- Ta2CuZn3 [P63/mmc]: r2SCAN ħω_p 3.41 eV, Fermi velocity vF (rms) 2.79 ×10⁵ m/s, ρ0λ product 13.4 ×10⁻¹⁶ Ω m², minimum plasma energy ħω_p 3.36 eV, largest principal plasma frequency 3.51 eV, ρ0λ along the best axis 12.0 ×10⁻¹⁶ Ω m²
- BaIn6Ga2 [P4/mmm]: r2SCAN ħω_p 5.51 eV, Fermi velocity vF (rms) 8.09 ×10⁵ m/s, ρ0λ product 14.0 ×10⁻¹⁶ Ω m², minimum plasma energy ħω_p 4.31 eV, largest principal plasma frequency 6.02 eV, ρ0λ along the best axis 11.9 ×10⁻¹⁶ Ω m²
- Fr2CaZn3F12 [R-3m]: r2SCAN ħω_p 1.22 eV, Fermi velocity vF (rms) 1.83 ×10⁵ m/s, ρ0λ product 65.3 ×10⁻¹⁶ Ω m², minimum plasma energy ħω_p 0.40 eV, largest principal plasma frequency 1.47 eV, ρ0λ along the best axis 45.8 ×10⁻¹⁶ Ω m²
- La5Ag5Zn2 [C2/m]: r2SCAN ħω_p 2.47 eV, Fermi velocity vF (rms) 2.68 ×10⁵ m/s, ρ0λ product 23.7 ×10⁻¹⁶ Ω m², minimum plasma energy ħω_p 1.90 eV, largest principal plasma frequency 3.05 eV, ρ0λ along the best axis 17.2 ×10⁻¹⁶ Ω m²
- Zr4Ga3Al [Pmm2]: r2SCAN ħω_p 3.93 eV, Fermi velocity vF (rms) 4.54 ×10⁵ m/s, ρ0λ product 14.9 ×10⁻¹⁶ Ω m², minimum plasma energy ħω_p 2.84 eV, largest principal plasma frequency 5.28 eV, ρ0λ along the best axis 7.84 ×10⁻¹⁶ Ω m²
- Sr3Ag2Zn2 [C2/m]: r2SCAN ħω_p 3.46 eV, Fermi velocity vF (rms) 4.57 ×10⁵ m/s, ρ0λ product 21.3 ×10⁻¹⁶ Ω m², minimum plasma energy ħω_p 2.50 eV, largest principal plasma frequency 3.92 eV, ρ0λ along the best axis 16.4 ×10⁻¹⁶ Ω m²
- Th(BH4)3 [Fm-3c]: r2SCAN ħω_p 1.78 eV, Fermi velocity vF (rms) 2.37 ×10⁵ m/s, ρ0λ product 39.4 ×10⁻¹⁶ Ω m², transport spin polarization 86 %
- SrMg11 [I41/amd]: r2SCAN ħω_p 3.38 eV, Fermi velocity vF (rms) 6.00 ×10⁵ m/s, ρ0λ product 28.1 ×10⁻¹⁶ Ω m², minimum plasma energy ħω_p 3.14 eV, largest principal plasma frequency 3.49 eV, ρ0λ along the best axis 26.4 ×10⁻¹⁶ Ω m²
- CrUOSe2 [C2/m]: r2SCAN ħω_p 1.31 eV, Fermi velocity vF (rms) 1.30 ×10⁵ m/s, ρ0λ product 48.4 ×10⁻¹⁶ Ω m², minimum plasma energy ħω_p 0.66 eV, largest principal plasma frequency 1.74 eV, ρ0λ along the best axis 32.4 ×10⁻¹⁶ Ω m²
- Ti4Ni2Al5 [P2/m]: r2SCAN ħω_p 2.73 eV, Fermi velocity vF (rms) 2.93 ×10⁵ m/s, ρ0λ product 21.2 ×10⁻¹⁶ Ω m², minimum plasma energy ħω_p 2.09 eV, largest principal plasma frequency 3.49 eV, ρ0λ along the best axis 14.4 ×10⁻¹⁶ Ω m²
- La4SbAsS2 [P2/m]: r2SCAN+rVV10 ħω_p 3.49 eV, Fermi velocity vF (rms) 5.80 ×10⁵ m/s, ρ0λ product 24.3 ×10⁻¹⁶ Ω m², minimum plasma energy ħω_p 3.29 eV, largest principal plasma frequency 3.75 eV, ρ0λ along the best axis 21.1 ×10⁻¹⁶ Ω m²
- Ca5PdIn4 [P4/mmm]: r2SCAN ħω_p 5.64 eV, Fermi velocity vF (rms) 8.39 ×10⁵ m/s, ρ0λ product 13.8 ×10⁻¹⁶ Ω m², minimum plasma energy ħω_p 5.29 eV, largest principal plasma frequency 5.80 eV, ρ0λ along the best axis 13.0 ×10⁻¹⁶ Ω m²
- Hf4GeC2Bi [P-6m2]: r2SCAN ħω_p 5.45 eV, Fermi velocity vF (rms) 6.98 ×10⁵ m/s, ρ0λ product 12.0 ×10⁻¹⁶ Ω m², minimum plasma energy ħω_p 2.64 eV, largest principal plasma frequency 6.41 eV, ρ0λ along the best axis 8.75 ×10⁻¹⁶ Ω m²
- SrLa4N5 [Immm]: r2SCAN ħω_p 1.63 eV, Fermi velocity vF (rms) 1.69 ×10⁵ m/s, ρ0λ product 34.7 ×10⁻¹⁶ Ω m², minimum plasma energy ħω_p 1.14 eV, largest principal plasma frequency 2.29 eV, ρ0λ along the best axis 18.8 ×10⁻¹⁶ Ω m²
- ScAg2Si2 [I4/mmm]: r2SCAN ħω_p 4.15 eV, Fermi velocity vF (rms) 6.97 ×10⁵ m/s, ρ0λ product 20.7 ×10⁻¹⁶ Ω m², minimum plasma energy ħω_p 4.05 eV, largest principal plasma frequency 4.21 eV, ρ0λ along the best axis 19.0 ×10⁻¹⁶ Ω m²
- TiIr2Al8 [Immm]: r2SCAN ħω_p 3.32 eV, Fermi velocity vF (rms) 4.96 ×10⁵ m/s, ρ0λ product 24.0 ×10⁻¹⁶ Ω m², minimum plasma energy ħω_p 2.15 eV, largest principal plasma frequency 4.89 eV, ρ0λ along the best axis 12.2 ×10⁻¹⁶ Ω m²
- CaCo2SbN [Cmcm]: r2SCAN ħω_p 1.33 eV, Fermi velocity vF (rms) 2.13 ×10⁵ m/s, ρ0λ product 68.6 ×10⁻¹⁶ Ω m², minimum plasma energy ħω_p 1.18 eV, largest principal plasma frequency 1.57 eV, ρ0λ along the best axis 54.1 ×10⁻¹⁶ Ω m²
- SrMgRh [I4/mmm]: r2SCAN ħω_p 3.43 eV, Fermi velocity vF (rms) 5.04 ×10⁵ m/s, ρ0λ product 22.8 ×10⁻¹⁶ Ω m², minimum plasma energy ħω_p 2.73 eV, largest principal plasma frequency 3.74 eV, ρ0λ along the best axis 19.2 ×10⁻¹⁶ Ω m²
- La2Cu3GaAl4 [P-4m2]: r2SCAN ħω_p 4.66 eV, Fermi velocity vF (rms) 6.21 ×10⁵ m/s, ρ0λ product 14.6 ×10⁻¹⁶ Ω m², minimum plasma energy ħω_p 3.66 eV, largest principal plasma frequency 5.09 eV, ρ0λ along the best axis 12.2 ×10⁻¹⁶ Ω m²
- CePaN2 [R-3m]: r2SCAN ħω_p 3.11 eV, Fermi velocity vF (rms) 3.25 ×10⁵ m/s, ρ0λ product 18.0 ×10⁻¹⁶ Ω m², minimum plasma energy ħω_p 3.07 eV, largest principal plasma frequency 3.19 eV, ρ0λ along the best axis 16.2 ×10⁻¹⁶ Ω m²
- TiRuRhPt [Pmmm]: r2SCAN ħω_p 5.88 eV, Fermi velocity vF (rms) 4.78 ×10⁵ m/s, ρ0λ product 7.43 ×10⁻¹⁶ Ω m², minimum plasma energy ħω_p 5.45 eV, largest principal plasma frequency 6.39 eV, ρ0λ along the best axis 6.99 ×10⁻¹⁶ Ω m²
- Ba6Sn2Ge [P-62m]: r2SCAN ħω_p 0.37 eV, Fermi velocity vF (rms) 4.14 ×10⁵ m/s, minimum plasma energy ħω_p 0.29 eV, largest principal plasma frequency 0.50 eV, ρ0λ along the best axis 862 ×10⁻¹⁶ Ω m²
- CuSiP2 [I-42d]: r2SCAN ħω_p 3.89 eV, Fermi velocity vF (rms) 4.08 ×10⁵ m/s, ρ0λ product 15.2 ×10⁻¹⁶ Ω m², minimum plasma energy ħω_p 3.77 eV, largest principal plasma frequency 4.13 eV, ρ0λ along the best axis 14.4 ×10⁻¹⁶ Ω m²
- Au5Zn4Ga [P4/mmm]: r2SCAN ħω_p 8.03 eV, Fermi velocity vF (rms) 12.9 ×10⁵ m/s, ρ0λ product 10.3 ×10⁻¹⁶ Ω m², minimum plasma energy ħω_p 7.79 eV, largest principal plasma frequency 8.15 eV, ρ0λ along the best axis 9.99 ×10⁻¹⁶ Ω m²
- AuSn3P2 [I4/mmm]: r2SCAN ħω_p 6.98 eV, Fermi velocity vF (rms) 10.4 ×10⁵ m/s, ρ0λ product 11.0 ×10⁻¹⁶ Ω m², minimum plasma energy ħω_p 5.80 eV, largest principal plasma frequency 7.50 eV, ρ0λ along the best axis 9.86 ×10⁻¹⁶ Ω m²
- Ti5VC5 [C2/m]: r2SCAN ħω_p 3.21 eV, Fermi velocity vF (rms) 3.40 ×10⁵ m/s, ρ0λ product 17.3 ×10⁻¹⁶ Ω m², minimum plasma energy ħω_p 3.18 eV, largest principal plasma frequency 3.26 eV, ρ0λ along the best axis 16.7 ×10⁻¹⁶ Ω m²
- LaYAsSe [R3m]: r2SCAN+rVV10 ħω_p 4.34 eV, Fermi velocity vF (rms) 7.19 ×10⁵ m/s, ρ0λ product 19.5 ×10⁻¹⁶ Ω m², minimum plasma energy ħω_p 4.29 eV, largest principal plasma frequency 4.45 eV, ρ0λ along the best axis 18.1 ×10⁻¹⁶ Ω m²
- Eu3HgO [Pm-3m]: r2SCAN+rVV10 ħω_p 2.93 eV, Fermi velocity vF (rms) 2.34 ×10⁵ m/s, ρ0λ product 22.4 ×10⁻¹⁶ Ω m², transport spin polarization -75 %
- VWPd6 [P-6m2]: r2SCAN ħω_p 3.77 eV, Fermi velocity vF (rms) 4.06 ×10⁵ m/s, ρ0λ product 15.4 ×10⁻¹⁶ Ω m², minimum plasma energy ħω_p 2.17 eV, largest principal plasma frequency 4.36 eV, ρ0λ along the best axis 11.5 ×10⁻¹⁶ Ω m²
- Sr2CaPdPt6B2 [R-3m]: r2SCAN ħω_p 2.79 eV, Fermi velocity vF (rms) 5.35 ×10⁵ m/s, ρ0λ product 35.8 ×10⁻¹⁶ Ω m², minimum plasma energy ħω_p 2.35 eV, largest principal plasma frequency 3.52 eV, ρ0λ along the best axis 24.2 ×10⁻¹⁶ Ω m²
- MgPtSi [Pnma]: r2SCAN ħω_p 5.18 eV, Fermi velocity vF (rms) 7.63 ×10⁵ m/s, ρ0λ product 15.0 ×10⁻¹⁶ Ω m², minimum plasma energy ħω_p 4.44 eV, largest principal plasma frequency 5.65 eV, ρ0λ along the best axis 12.3 ×10⁻¹⁶ Ω m²
- Y2Pt2Sn [Cmmm]: r2SCAN ħω_p 4.70 eV, Fermi velocity vF (rms) 6.21 ×10⁵ m/s, ρ0λ product 14.7 ×10⁻¹⁶ Ω m², minimum plasma energy ħω_p 3.77 eV, largest principal plasma frequency 5.14 eV, ρ0λ along the best axis 12.6 ×10⁻¹⁶ Ω m²